First-principles data

orthorhombic Zn8CuPt2 in Immm was studied in DFT-r2SCAN, where its R at λ = 450 nm equals 56 %, its R at λ = 550 nm equals 65 %, its R at λ = 633 nm equals 69 % and its R at λ = 650 nm equals 70 %.
tetragonal Sn3Y7C2 in I4/mmm was studied in DFT-r2SCAN, where its R at λ = 450 nm equals 41 %, its R at λ = 550 nm equals 45 %, its R at λ = 633 nm equals 46 % and its R at λ = 650 nm equals 46 %.